Cd<sub>2</sub>Mg<sub>2</sub>ZnTe<sub>5</sub> (No. 160) by DFT-PBEsol => conventional cell volume (hexagonal axes, 30 atoms) 978.2 Å³
AgAlO<sub>2</sub> (No. 33) by DFT-r2SCAN => cell volume V (Z = 4) 203.5 Å³, volume per atom 12.72 Å³
CaFe<sub>2</sub>SiO<sub>6</sub> (No. 5) by r2SCAN+U => cell volume (Z = 4) 461.2 Å³
fcc Fe (Fm-3m) by DFT-PBEsol (remark: not the ground state; doubtful) => unit cell volume 39.38 Å³, number of atoms in the cell 4
K<sub>2</sub>H<sub>2</sub>S (No. 139) by DFT-HSE06 => unit cell volume (Z = 2) 208.4 Å³
Sr<sub>2</sub>CuZn<sub>4</sub>Ge<sub>3</sub> (No. 115) by DFT-r2SCAN => unit cell volume 195.2 Å³, number of formula units Z 1
Zr2Mn5Sn3 (P3m1) by DFT-r2SCAN => cell volume V (Z = 3) 555.0 Å³
WGeSi (P4/nmm) by DFT-r2SCAN => unit-cell volume 85.44 Å³, number of atoms in the cell 6, volume per atom 14.24 Å³
Sc<sub>3</sub>InHf<sub>2</sub>S<sub>10</sub> (No. 141) by r2SCAN+rVV10 => cell volume (128 atoms) 2921 Å³, volume per atom 22.82 Å³
chalcopyrite LiAlTe<sub>2</sub> by DFT-PBEsol => unit cell volume 471.3 Å³, number of formula units Z 4
Cu<sub>2</sub>FeO<sub>4</sub> (No. 74) by r2SCAN+U => volume of the unit cell 286.4 Å³, number of formula units Z 4, volume per atom 10.23 Å³
AuSe2Br (Cm) by r2SCAN+rVV10 => cell volume V 200.6 Å³, number of atoms in the cell 8
TiRhCu (No. 107) by DFT-PBEsol => unit cell volume 81.15 Å³, number of formula units Z 2
MgBe2Cl6 (Pna21) by DFT-HSE06 => volume of the unit cell (Z = 4) 768.2 Å³
HfReSi (No. 189) by DFT-r2SCAN => volume of the unit cell (9 atoms) 140.8 Å³
CdZn4STe4 (I-4) by AM05 => unit-cell volume 557.4 Å³, number of atoms in the cell 20
K<sub>2</sub>MnFeF<sub>6</sub> (No. 71) by r2SCAN+U => unit cell volume (20 atoms) 286.4 Å³
ScWC<sub>2</sub> (No. 194) by PET-OMat-S (machine-learned potential) => unit-cell volume (Z = 2) 89.53 Å³
RhAl (P4/mmm) by SOGGA => conventional cell volume (2 atoms) 26.11 Å³
Ca<sub>2</sub>InTaO<sub>6</sub> (No. 14) by DFT-HSE06 => cell volume V 249.6 Å³, number of atoms in the cell 20
LaSnBi (No. 63) by rev-vdW-DF2 => volume of the conventional unit cell 370.7 Å³, number of formula units Z 4
Sc<sub>6</sub>NiTe<sub>2</sub> (No. 189) by DFT-PBEsol => conventional cell volume 188.4 Å³, number of formula units Z 1
ZB InAs by DFT-PBE => unit cell volume 235.3 Å³, number of atoms in the cell 8
stannite Cu<sub>2</sub>HgSiTe<sub>4</sub> by DFT-PBEsol => unit cell volume (Z = 2) 438.2 Å³, volume per atom 27.38 Å³